First-principles data

r2SCAN predicts that a neutral V-on-Ta antisite in V2NbTa2C5 (R-3m) (40-atom cell) (remark: doubtful: the cells may differ in a second way, such as a distortion that only some of them made, so their differences needn't come from the stated change) has a near-Fermi-level density of states (DOS, window half-width ≈ 0.4 eV) of 0.401 states/eV per atom.
LDA gives hexagonal Sc2Se (P63/mmc) a near-Fermi-level density of states (DOS, window half-width ≈ 0.4 eV) of 1.281 states/eV per atom.
vdW-DF3-opt2 predicts that monoclinic As2BiP3Y6 (C2) has a near-Fermi-level density of states (DOS, window half-width ≈ 0.4 eV) of 0.149 states/eV per atom.
r²SCAN+SOC gives rhombohedral AgPt4 (R-3m) a near-Fermi-level density of states (DOS, window half-width ≈ 0.4 eV) of 1.068 states/eV per atom.
r²SCAN+SOC gives trigonal LaMgNi2P2 (P-3m1) a near-Fermi-level density of states (DOS, window half-width ≈ 0.4 eV) of 0.438 states/eV per atom.
r2SCAN gives trigonal Co8InZr3 (P3m1) (treated as non-magnetic) a near-Fermi-level density of states (DOS, window half-width ≈ 0.4 eV) of 1.275 states/eV per atom and a ΔE vs. the FM-initialized calculation of 190.6 meV per Co atom.
r2SCAN predicts that PdPtB (Fdd2) has a near-Fermi-level density of states (DOS, window half-width ≈ 0.4 eV) of 0.248 states/eV per atom and a relative energy vs. Pmn21 ordering of -8.759 meV per atom.
r2SCAN predicts that Cr at the Mn position (Cr_Mn) in tetragonal MnSc2Si2Ti (P-4m2) (1 of 4 replaced) (remark: doubtful) has a near-Fermi-level density of states (DOS, window half-width ≈ 0.4 eV) of 0.607 states/eV per atom, a spin polarisation near the Fermi level of -16.72 %, a net μ_spin per cell of 5.89 μ_B and a max. atomic spin moment m_s of 3.229 μ_B.